{"formula": "6H-Ba4Ta2O9", "sg": "P6_3/m, hexagonal", "case": "Cl-on-O substitution (Cl(O)), 12i Wyckoff site with reduced coordinates (0.11, 0.36, 0.61)", "xc": "r2SCAN with HSE06 band edges", "remark": "further charges may be stable", "unpaired electrons (charge +1)": 0.00, "unpaired electrons (charge 0)": 1, "unpaired electrons (charge -1)": 0.00}
{"formula": "rhombohedral YAuS2", "sg": "R-3m, rhombohedral", "case": "F-on-S substitution (F(S))", "xc": "r2SCAN+rVV10 with HSE06 band edges", "unpaired electrons (charge +1)": 0.00, "unpaired electrons (charge 0)": 1, "unpaired electrons (charge -1)": 0.00}
{"formula": "monoclinic C24H18Cu2I2N4O3", "sg": "C2, monoclinic", "case": "vacant H site (Va(H)), 4c site (0.13, 0.89, 0.68)", "xc": "r2SCAN+rVV10 with HSE06 band edges", "remark": "further charges may be stable", "unpaired electrons (charge 0)": 1, "unpaired electrons (charge -1)": 0.00}
{"formula": "monoclinic TiGeO4", "sg": "P2_1/c, monoclinic", "case": "N-on-O substitution (N(O)), crystallographic site 4e, x/a = 0.35, y/b = 0.7, z/c = 0.66", "xc": "r2SCAN with HSE06 band edges", "unpaired electrons (charge +1)": 0.00, "unpaired electrons (charge 0)": 1, "unpaired electrons (charge -1)": 0.00}